We ran r2SCAN on Zn₂Ir₂CoFeTa₂ (space group P4̄m2) (remark: metallic, and in good metals electrons carry most of the heat) and found that its ratio of bulk to shear moduli (K/G) is 2.76, its longitudinal speed of sound is 4.59 km/s, its S-wave velocity VS is 2.27 km/s, its average sound velocity is 2.55 km/s, its characteristic Debye temperature Θ is 313 K and its lower limit of lattice thermal conductivity is 0.87 W m⁻¹ K⁻¹.
We ran r2SCAN on BiZnPt₅ (space group P4/mmm) (remark: metallic, and in good metals electrons carry most of the heat) and found that its ratio of bulk to shear moduli (K/G) is 3.06, its longitudinal speed of sound is 3.88 km/s, its S-wave velocity VS is 1.85 km/s, its average sound velocity is 2.08 km/s, its characteristic Debye temperature Θ is 239 K and its lower limit of lattice thermal conductivity is 0.63 W m⁻¹ K⁻¹.
When Nb₂Zr (space group P6₃/mmc) is calculated with r2SCAN (remark: metallic, and in good metals electrons carry most of the heat), the ratio of bulk to shear moduli (K/G) is 4.77, the longitudinal speed of sound is 4.93 km/s, the S-wave velocity VS is 1.99 km/s, the average sound velocity is 2.26 km/s, the characteristic Debye temperature Θ is 248 K and the lower limit of lattice thermal conductivity is 0.67 W m⁻¹ K⁻¹.
We ran r2SCAN on Ba3MgRh2O9 (space group P63/mmc) and found that its ratio of bulk to shear moduli (K/G) is 2.11, its longitudinal speed of sound is 5.45 km/s, its S-wave velocity VS is 2.94 km/s, its average sound velocity is 3.28 km/s, its characteristic Debye temperature Θ is 409 K and its lower limit of lattice thermal conductivity is 1.1 W m⁻¹ K⁻¹.
We ran r2SCAN on RuNi₄Y₂Ge₃ (space group P4̄m2) (remark: metallic, and in good metals electrons carry most of the heat) and found that its ratio of bulk to shear moduli (K/G) is 2.68, its longitudinal speed of sound is 5.25 km/s, its S-wave velocity VS is 2.62 km/s, its average sound velocity is 2.94 km/s, its characteristic Debye temperature Θ is 349 K and its lower limit of lattice thermal conductivity is 0.93 W m⁻¹ K⁻¹.
When Pt₃NiHf₄ (space group Pm) is calculated with r2SCAN (remark: metallic, and in good metals electrons carry most of the heat), the ratio of bulk to shear moduli (K/G) is 3.43, the longitudinal speed of sound is 4.03 km/s, the S-wave velocity VS is 1.85 km/s, the average sound velocity is 2.08 km/s, the characteristic Debye temperature Θ is 236 K and the lower limit of lattice thermal conductivity is 0.62 W m⁻¹ K⁻¹.
When SnEu₂S₄ (space group Pbam) is calculated with r2SCAN+rVV10 (remark: metallic, and in good metals electrons carry most of the heat), the ratio of bulk to shear moduli (K/G) is 1.85, the longitudinal speed of sound is 4.47 km/s, the S-wave velocity VS is 2.50 km/s, the average sound velocity is 2.78 km/s, the characteristic Debye temperature Θ is 288 K and the lower limit of lattice thermal conductivity is 0.64 W m⁻¹ K⁻¹.
When C4H3O2N2I (space group P21) is calculated with r2SCAN+rVV10, the ratio of bulk to shear moduli (K/G) is 2.22, the longitudinal speed of sound is 3.09 km/s, the S-wave velocity VS is 1.64 km/s, the average sound velocity is 1.83 km/s, the characteristic Debye temperature Θ is 236 K and the lower limit of lattice thermal conductivity is 0.66 W m⁻¹ K⁻¹.
When Gd₂Si₄CN₆ (space group P2₁/c) is calculated with r2SCAN, the ratio of bulk to shear moduli (K/G) is 1.66, the longitudinal speed of sound is 7.51 km/s, the S-wave velocity VS is 4.34 km/s, the average sound velocity is 4.82 km/s, the characteristic Debye temperature Θ is 629 K and the lower limit of lattice thermal conductivity is 1.7 W m⁻¹ K⁻¹.
We ran r2SCAN on InAu₄CuMg₂ (space group R3̄m) (remark: metallic, and in good metals electrons carry most of the heat) and found that its ratio of bulk to shear moduli (K/G) is 5.76, its longitudinal speed of sound is 3.28 km/s, its S-wave velocity VS is 1.23 km/s, its average sound velocity is 1.40 km/s, its characteristic Debye temperature Θ is 161 K and its lower limit of lattice thermal conductivity is 0.48 W m⁻¹ K⁻¹.
We ran r2SCAN on Cu₄O₉P₂ (space group P1̄) and found that its ratio of bulk to shear moduli (K/G) is 2.00, its longitudinal speed of sound is 5.56 km/s, its S-wave velocity VS is 3.05 km/s, its average sound velocity is 3.40 km/s, its characteristic Debye temperature Θ is 451 K and its lower limit of lattice thermal conductivity is 1.3 W m⁻¹ K⁻¹.
We ran r2SCAN on Ir₂CeSi₂ (space group P4/nmm) (remark: metallic, and in good metals electrons carry most of the heat) and found that its ratio of bulk to shear moduli (K/G) is 2.20, its longitudinal speed of sound is 5.02 km/s, its S-wave velocity VS is 2.67 km/s, its average sound velocity is 2.98 km/s, its characteristic Debye temperature Θ is 345 K and its lower limit of lattice thermal conductivity is 0.87 W m⁻¹ K⁻¹.
We ran r2SCAN on RbTaP₂O₈ (space group C2/m) and found that its ratio of bulk to shear moduli (K/G) is 2.06, its longitudinal speed of sound is 3.69 km/s, its S-wave velocity VS is 2.00 km/s, its average sound velocity is 2.24 km/s, its characteristic Debye temperature Θ is 265 K and its lower limit of lattice thermal conductivity is 0.68 W m⁻¹ K⁻¹.
When NaBO₂ (space group R3̄c) is calculated with r2SCAN, the ratio of bulk to shear moduli (K/G) is 2.36, the longitudinal speed of sound is 5.75 km/s, the S-wave velocity VS is 2.99 km/s, the average sound velocity is 3.35 km/s, the characteristic Debye temperature Θ is 452 K and the lower limit of lattice thermal conductivity is 1.3 W m⁻¹ K⁻¹.
When Pd₃Ba₄ (space group I4̄3d) is calculated with r2SCAN (remark: metallic, and in good metals electrons carry most of the heat), the ratio of bulk to shear moduli (K/G) is 2.35, the longitudinal speed of sound is 2.62 km/s, the S-wave velocity VS is 1.37 km/s, the average sound velocity is 1.53 km/s, the characteristic Debye temperature Θ is 141 K and the lower limit of lattice thermal conductivity is 0.29 W m⁻¹ K⁻¹.
We ran r2SCAN+rVV10 on Sr2SnGeN (space group P21/m) (remark: metallic, and in good metals electrons carry most of the heat) and found that its ratio of bulk to shear moduli (K/G) is 1.58, its longitudinal speed of sound is 4.26 km/s, its S-wave velocity VS is 2.50 km/s, its average sound velocity is 2.77 km/s, its characteristic Debye temperature Θ is 282 K and its lower limit of lattice thermal conductivity is 0.60 W m⁻¹ K⁻¹.
When Zr2Ga3Al3 (space group Pmmm) is calculated with r2SCAN (remark: metallic, and in good metals electrons carry most of the heat), the ratio of bulk to shear moduli (K/G) is 2.09, the longitudinal speed of sound is 5.49 km/s, the S-wave velocity VS is 2.97 km/s, the average sound velocity is 3.31 km/s, the characteristic Debye temperature Θ is 383 K and the lower limit of lattice thermal conductivity is 0.96 W m⁻¹ K⁻¹.
When C10H14Cl2MnN2O2 (space group P-1) is calculated with r2SCAN+rVV10, the ratio of bulk to shear moduli (K/G) is 2.30, the longitudinal speed of sound is 4.18 km/s, the S-wave velocity VS is 2.19 km/s, the average sound velocity is 2.45 km/s, the characteristic Debye temperature Θ is 339 K and the lower limit of lattice thermal conductivity is 1.0 W m⁻¹ K⁻¹.
We ran r2SCAN+rVV10 on AuSbTe (space group P2₁/c) and found that its ratio of bulk to shear moduli (K/G) is 2.80, its longitudinal speed of sound is 2.38 km/s, its S-wave velocity VS is 1.17 km/s, its average sound velocity is 1.32 km/s, its characteristic Debye temperature Θ is 127 K and its lower limit of lattice thermal conductivity is 0.28 W m⁻¹ K⁻¹.
When Ga₃BaGe (space group I4mm) is calculated with r2SCAN (remark: metallic, and in good metals electrons carry most of the heat), the ratio of bulk to shear moduli (K/G) is 1.66, the longitudinal speed of sound is 3.98 km/s, the S-wave velocity VS is 2.30 km/s, the average sound velocity is 2.56 km/s, the characteristic Debye temperature Θ is 269 K and the lower limit of lattice thermal conductivity is 0.60 W m⁻¹ K⁻¹.
When TiSrSi₂O₇ (space group C2) is calculated with r2SCAN, the ratio of bulk to shear moduli (K/G) is 1.98, the longitudinal speed of sound is 7.98 km/s, the S-wave velocity VS is 4.38 km/s, the average sound velocity is 4.88 km/s, the characteristic Debye temperature Θ is 637 K and the lower limit of lattice thermal conductivity is 1.8 W m⁻¹ K⁻¹.
When Mo₄NbSc (space group F4̄3m) is calculated with r2SCAN (remark: metallic, and in good metals electrons carry most of the heat), the ratio of bulk to shear moduli (K/G) is 2.96, the longitudinal speed of sound is 5.93 km/s, the S-wave velocity VS is 2.86 km/s, the average sound velocity is 3.22 km/s, the characteristic Debye temperature Θ is 369 K and the lower limit of lattice thermal conductivity is 0.96 W m⁻¹ K⁻¹.
When Pt₇ZrSr₂Ge₃ (space group I4̄m2) is calculated with r2SCAN (remark: metallic, and in good metals electrons carry most of the heat), the ratio of bulk to shear moduli (K/G) is 2.67, the longitudinal speed of sound is 4.02 km/s, the S-wave velocity VS is 2.01 km/s, the average sound velocity is 2.25 km/s, the characteristic Debye temperature Θ is 251 K and the lower limit of lattice thermal conductivity is 0.63 W m⁻¹ K⁻¹.
We ran r2SCAN on Au₂Pd₃Cr (space group Cmmm) and found that its ratio of bulk to shear moduli (K/G) is 3.43, its longitudinal speed of sound is 4.09 km/s, its S-wave velocity VS is 1.87 km/s, its average sound velocity is 2.11 km/s, its characteristic Debye temperature Θ is 251 K and its lower limit of lattice thermal conductivity is 0.69 W m⁻¹ K⁻¹.
When MgRuIn4 (space group I4/mcm) is calculated with r2SCAN (remark: metallic, and in good metals electrons carry most of the heat), the ratio of bulk to shear moduli (K/G) is 4.72, the longitudinal speed of sound is 3.52 km/s, the S-wave velocity VS is 1.43 km/s, the average sound velocity is 1.62 km/s, the characteristic Debye temperature Θ is 173 K and the lower limit of lattice thermal conductivity is 0.46 W m⁻¹ K⁻¹.
We ran r2SCAN on ScMg₂PN₄ (space group Pmn2₁) and found that its ratio of bulk to shear moduli (K/G) is 2.09, its longitudinal speed of sound is 8.88 km/s, its S-wave velocity VS is 4.80 km/s, its average sound velocity is 5.35 km/s, its characteristic Debye temperature Θ is 702 K and its lower limit of lattice thermal conductivity is 2.0 W m⁻¹ K⁻¹.
When AlGa₃Ir₄Ca₂ (space group P4̄m2) is calculated with r2SCAN (remark: metallic, and in good metals electrons carry most of the heat), the ratio of bulk to shear moduli (K/G) is 3.64, the longitudinal speed of sound is 4.26 km/s, the S-wave velocity VS is 1.91 km/s, the average sound velocity is 2.15 km/s, the characteristic Debye temperature Θ is 244 K and the lower limit of lattice thermal conductivity is 0.65 W m⁻¹ K⁻¹.
When AlIn₈La₂ (space group P4/mmm) is calculated with r2SCAN (remark: metallic, and in good metals electrons carry most of the heat), the ratio of bulk to shear moduli (K/G) is 2.20, the longitudinal speed of sound is 3.50 km/s, the S-wave velocity VS is 1.86 km/s, the average sound velocity is 2.08 km/s, the characteristic Debye temperature Θ is 207 K and the lower limit of lattice thermal conductivity is 0.45 W m⁻¹ K⁻¹.
We ran r2SCAN+rVV10 on C₁₀H₁₃NO₂S (space group P1̄) and found that its ratio of bulk to shear moduli (K/G) is 2.01, its longitudinal speed of sound is 3.50 km/s, its S-wave velocity VS is 1.92 km/s, its average sound velocity is 2.14 km/s, its characteristic Debye temperature Θ is 303 K and its lower limit of lattice thermal conductivity is 0.92 W m⁻¹ K⁻¹.
We ran r2SCAN on Ta₃TiS₆ (space group P6₃22) and found that its ratio of bulk to shear moduli (K/G) is 1.36, its longitudinal speed of sound is 5.30 km/s, its S-wave velocity VS is 3.23 km/s, its average sound velocity is 3.57 km/s, its characteristic Debye temperature Θ is 405 K and its lower limit of lattice thermal conductivity is 0.95 W m⁻¹ K⁻¹.
We ran r2SCAN on Mn2ZnIn (space group P4/mmm) (remark: metallic, and in good metals electrons carry most of the heat) and found that its ratio of bulk to shear moduli (K/G) is 1.73, its longitudinal speed of sound is 4.37 km/s, its S-wave velocity VS is 2.50 km/s, its average sound velocity is 2.78 km/s, its characteristic Debye temperature Θ is 325 K and its lower limit of lattice thermal conductivity is 0.81 W m⁻¹ K⁻¹.
When NiCo₅ (space group Cm) is calculated with r2SCAN (remark: metallic, and in good metals electrons carry most of the heat), the ratio of bulk to shear moduli (K/G) is 2.49, the longitudinal speed of sound is 6.13 km/s, the S-wave velocity VS is 3.13 km/s, the average sound velocity is 3.51 km/s, the characteristic Debye temperature Θ is 475 K and the lower limit of lattice thermal conductivity is 1.4 W m⁻¹ K⁻¹.